First-principles data

## triclinic As16 Be7 Ge8 Os1 (P1)
r2SCAN results
unit cell volume: 645.8 Å³
number of atoms in the cell: 32

## monoclinic C2 Hf1 Si1 (Cm)
PBEsol results
unit cell volume: 417.8 Å³
number of atoms in the cell: 32